DFT results

According to r²SCAN+rVV10, tetragonal Rb2HgCl2F2 (space group #139) has a ⟨q_Bader⟩(Rb) of 0.88 e, a ⟨q_Bader⟩(Hg) of 1.12 e, a ⟨q_Bader⟩(Cl) of -0.66 e and a ⟨q_Bader⟩(F) of -0.78 e.